DFT results

[DFT (PBEsol)] K1 P2 Rh2 (I4/mmm): conventional cell volume = 194.2 Å³, number of formula units Z = 2
[PET-OMat-S (machine-learned potential)] Cd1 Mg1 Te2 (P3m1): cell volume = 141.7 Å³, number of formula units Z = 1
[r2SCAN+rVV10] KAlF4 (P21/m): conventional cell volume = 319.9 Å³, number of atoms in the cell = 24
[PET-OMAD-S (machine-learned potential)] La2Pt2CuAuZn4 (P-4m2) (remark: doubtful: it relaxed to a cell whose proportions differ from the given one's by over 8%): unit cell volume = 188.5 Å³, number of atoms in the cell = 10